First-principles data

VFe3 (space group Fm-3m) was studied in r2SCAN, where its cell volume equals 193.4 Å³ and its number of atoms in the cell equals 16.
zirconium nitride (ZrN) (space group P63/mmc) was studied in PBE, where its cell volume equals 48.42 Å³ and its number of formula units Z equals 2.
Within rigid-ion Morse (force field), Ruddlesden-Popper Ba2ZrO4 (space group I4/mmm) is found to have a cell volume (14 atoms) of 238.5 Å³.
Within PW91, fcc Ir (space group Fm-3m) is found to have a cell volume of 58.04 Å³, a number of atoms in the cell of 4 and a volume per atom of 14.51 Å³.
calcium hydride (CaH2) (space group Fm-3m) was studied in PBEsol, where its cell volume (12 atoms) equals 154.8 Å³.
Within r2SCAN-L, Zn3Al (space group C2/m) is found to have a cell volume (8 atoms) of 120.3 Å³.
Ba2SbH (space group P4/nmm) was studied in r2SCAN+rVV10, where its cell volume (8 atoms) equals 253.4 Å³ and its volume per atom equals 31.67 Å³.
SnGeO3 (space group C2/m) was studied in r2SCAN, where its cell volume (20 atoms) equals 329.8 Å³ and its volume per atom equals 16.49 Å³.
SrLa2Hg3 (space group P4/mmm) was studied in vdW-DF3-opt1, where its cell volume equals 174.6 Å³, its number of formula units Z equals 1 and its volume per atom equals 29.10 Å³.
CdTl4P4Se (space group R3m) was studied in BEEF-vdW, where its cell volume (hexagonal axes) equals 887.2 Å³ and its number of atoms in the cell equals 30.
Within r2SCAN+rVV10, SiC3 (space group Pnnm) is found to have a cell volume (Z = 4) of 150.7 Å³.
InAl4N2P3 (space group R3m) was studied in LDA, where its cell volume (hexagonal axes) equals 503.5 Å³ and its number of atoms in the cell equals 30.
MgRu2P2 (space group I4/mmm) was studied in r2SCAN, where its cell volume equals 147.8 Å³, its number of formula units Z equals 2 and its volume per atom equals 14.78 Å³.
BaIrAs2 (space group R-3m) was studied in PBEsol, where its cell volume (hexagonal axes) equals 264.0 Å³ and its number of atoms in the cell equals 12.
Within PBEsol, Sn3Pb9Si4 (space group P3m1) is found to have a cell volume of 539.6 Å³ and a number of formula units Z of 1.
Cd4S2SeTe (space group C2/m) was studied in MACE-MPA-0 (machine-learned potential), where its cell volume equals 376.5 Å³, its number of formula units Z equals 2 and its volume per atom equals 23.53 Å³.